{"compound": "ordered CuIn0.5Ga0.5Te2", "space_group": "No. 121", "system": "(001)-plane biaxial strain: +0.5%", "method": "r2SCAN", "lowest zone-center optical phonon frequency (negative if imaginary) [cm^-1]": 51.57}
{"compound": "Au2Ni4In2BC", "space_group": "No. 139", "method": "PBEsol", "lowest zone-center optical phonon frequency (negative if imaginary) [cm^-1]": -53.20}
{"compound": "Ag3PS2Te2", "space_group": "C2", "method": "PBEsol", "lowest zone-center optical phonon frequency (negative if imaginary) [cm^-1]": 33.12}
{"compound": "MoSnO4", "space_group": "P213", "system": "+3% biaxial strain in the (001) plane, other dimensions held", "method": "r2SCAN", "lowest zone-center optical phonon frequency (negative if imaginary) [cm^-1]": 40.31, "⟨ε∞⟩": 4.086, "long-wavelength refractive index n∞ averaged over polarisation directions": 2.022}